DFT results

| Compound | Symmetry | System | Method | Result |
|---|---|---|---|---|
| IrNiSi | P42/mmc, #131 | - | r2SCAN | frequency of the lowest Γ-point optical mode (negative values denote imaginary frequencies) 129.5 cm-1; basal-plane ρe-ph at 300 K 5.487 uOhm cm; phonon-limited resistivity along the c axis at 300 K 8.212 uOhm cm; electron-phonon coupling parameter 0.203; conduction-electron mean free path at 300 K 18.06 nm |
| Zn2Ge2P2SbAs | P1, #1 | ε_biax = +0.8% in the (001) plane | MACE-MPA-0+D3(BJ) (machine-learned potential) | frequency of the lowest Γ-point optical mode (negative values denote imaginary frequencies) 67.58 cm-1 |
| YAg2Zn2 | I4/mmm, #139 | +2.4% (110) biaxial strain, out-of-plane dimension fixed | r2SCAN | frequency of the lowest Γ-point optical mode (negative values denote imaginary frequencies) 82.57 cm-1 |
| MgZnSn | F-43m, #216 | - | PBEsol | frequency of the lowest Γ-point optical mode (negative values denote imaginary frequencies) 156.3 cm-1; electron-phonon coupling parameter 0.280; conduction-electron mean free path at 300 K 16.12 nm |
| Mg3Al2S6 | R3, #146 | - | PBEsol | frequency of the lowest Γ-point optical mode (negative values denote imaginary frequencies) 76.83 cm-1; one-third of the trace of the high-frequency dielectric tensor 4.388; long-wavelength index of refraction (isotropic average) 2.095; birefringence n∥ − n⊥ relative to the optic axis 0.017 |
| TiGaB | P-6m2, #187 | ε_biax = -0.5% in the (0001) plane | MACE-MPA-0 (machine-learned potential) | frequency of the lowest Γ-point optical mode (negative values denote imaginary frequencies) 132.7 cm-1 |
| InB3Sb2As2 | Amm2 | -3% biaxial strain in the (001) plane | HSE06 | frequency of the lowest Γ-point optical mode (negative values denote imaginary frequencies) 25.02 cm-1 |
| Si5C | P3m1, #156 | at a pressure of 2 GPa | HSEsol | frequency of the lowest Γ-point optical mode (negative values denote imaginary frequencies) 101.7 cm-1 |
| CoB | Pnma, #62 | +4.5% [001]/[010] shear strain | HISS | frequency of the lowest Γ-point optical mode (negative values denote imaginary frequencies) 184.6 cm-1 |
| AlInGaBAs4 | Pm, #6 | at a pressure of 6 GPa | LDA | frequency of the lowest Γ-point optical mode (negative values denote imaginary frequencies) 41.97 cm-1 |
| Pd2Ge3 | P63/mmc, #194 | - | HSE06 | frequency of the lowest Γ-point optical mode (negative values denote imaginary frequencies) 34.81 cm-1 |
| Ta3W2V | P4/mmm, #123 | - | vdW-DF3-opt1 | frequency of the lowest Γ-point optical mode (negative values denote imaginary frequencies) 64.74 cm-1 |